MgCd3Zn2Se6 (No. 156), neutral Se monovacancy (site 3 of 6), 48-atom cell, from the pure elements / optPBE-vdW (remark: doubtful: it includes the strain energy of another functional's geometry) / E_form 2.09 eV
I4/mcm Mo2B(101) on P63/mmc Nb2GaC(0001) / r2SCAN+rVV10 / work of separation per unit area 5.26 J m-2 / shortest interfacial contact distance 2.38 Å / V_CPD -0.642 eV
Nb4AlC2P (No. 187) / BEEF-vdW (remark: doubtful: it includes the strain energy of another functional's geometry) / heat of formation -0.69 eV per atom
SiS2(100) with a BaNiO3(10-10) overlayer / r2SCAN+rVV10 with HSE06 band edges / valence-band edge of BaNiO3 above that of SiS2 1.54 eV / conduction-band edge of BaNiO3 above that of SiS2 0.86 eV
Fe3Co (No. 63) / r2SCAN / unscreened Drude plasma frequency ħω_p 6.13 eV / lowest principal unscreened plasma frequency 5.95 eV / lowest plasmon energy ħω_pl 7.06 eV / −ε_1/ε_2 at 633 nm 0.07 / solar-weighted absorptance of an optically thick sample 38 % / visible light transmittance of a 10 nm film 23 %
Sr2MnAsO6 (I4/m), at 600 K / r2SCAN+U / frequency at which the normalised accumulated lattice thermal conductivity reaches 50% 83 cm-1 / frequency at which the normalised accumulated lattice thermal conductivity reaches 90% 310 cm-1
Cs2NaRhCl6 (No. 164) / PBEsol / hole conductivity effective mass (directional harmonic mean) 3.745 m_0 / G_Hill 6.30 GPa / Young's modulus (Voigt–Reuss–Hill average) 15.26 GPa / elastic stiffness coefficient c11 23.23 GPa / elastic stiffness coefficient c12 6.76 GPa
AgCuMgSiSe4 (No. 82) / PBEsol (remark: doubtful) / average ε_∞ 8.348 / long-wavelength refractive index n_∞ averaged over polarisation directions 2.889
glassy La–Al–O (20 at.% La, 20 at.% Al and 60 at.% O), F replacing O, mean over sites / HSE06 (remark: this method missed its lab check; a learned potential made the glass; only 2 of 6 sites gave a value) / vertical (Franck–Condon) 0 → +1 transition level above the VBM 2.90 eV / E_CBM − ε_vert(0→+1) 2.35 eV
Mg2HgZnS4 (No. 121), Mg monovacancy / r2SCAN with HSE06 band edges (remark: further charges may be stable) / FWHM at 300 K of the luminescence from electron capture by a centre of charge -1 0.45 eV
Al3PBiSb (No. 156) / PET-OMAD-S (machine-learned potential) / elastic stiffness coefficient c44 24.05 GPa / isotropic Poisson ratio (VRH) 0.298 / longitudinal acoustic velocity (polycrystalline average) 4.409 km s⁻¹ / polycrystalline transverse sound velocity 2.366 km s⁻¹ / Debye characteristic temperature from elastic data 262.9 K
TlPb2Cl5 (No. 14) / r2SCAN+rVV10 and r2SCAN / electron Fröhlich parameter α_e 4.52 / binding energy of the electron polaron 110 meV / hole Fröhlich parameter α_h 4.18 / E_b (hole polaron) 102 meV / effective mass of the hole polaron 2.8 m_0 / mean longitudinal optical phonon energy 23 meV
Na2Ba2UO2S4 (No. 2), N replacing O / DD-RSH-CAM (remark: further charges may be stable) / (0/-) CTL above the VBM 0.91 eV / (0/-) CTL below the CBM 2.75 eV
MoP (No. 187), P(2p) photoemission peak, reference: CoP, in space group 62 / r2SCAN / Fermi-referenced E_B 128.98 eV / XPS binding energy shift -0.52 eV / initial-state contribution to the core-level shift -0.74 eV / final-state screening contribution to the chemical shift 0.22 eV
CuMnSnS4 (No. 74) / r2SCAN / magnetic polarization J 0.35 T / DOS spin polarization at E_F 100 %
Ba4RhI4 (No. 12) / r2SCAN+rVV10 / position of the reflectivity dip 390 nm / minimum reflectance of the dip 13 %